DFT results

Task: estimate the HSE06 hybrid DFT result for CsNaPuF6 in P-31c.
Answer: computed lowest direct bandgap 3.99 eV

Q: What does r²SCAN+rVV10 give for MgBr2·4H2O in P2_1/c?
A: The first-neighbor distance r(O–H) is 0.97 angstrom, the first-neighbor distance r(Mg–O) is 2.03 angstrom and the first-neighbor distance r(H–Br) is 2.32 angstrom.

Q: What does r²SCAN+rVV10 give for Rb8Bi2Se in Immm?
A: The zz component of the Bi electric-field-gradient tensor in its principal axis system is -13.7 ×10²¹ V/m², the EFG asymmetry (Bi) is 0.41, the magnitude of the Bi quadrupole coupling constant is 140 MHz, the highest Bi NQR frequency is 23.0 MHz, the zz component of the Se electric-field-gradient tensor in its principal axis system is 7.04 ×10²¹ V/m² and the EFG asymmetry (Se) is 0.09.

Q: What does r²SCAN+rVV10 give for WSe2 monolayer on a PtTe electrode?
A: The unrelaxed work of adhesion is 0.329 J/m², the interface distance d is 3.482 angstrom, the contact work function is 4.790 eV and the vacuum level change (sheet-covered minus bare surface) is -0.049 eV.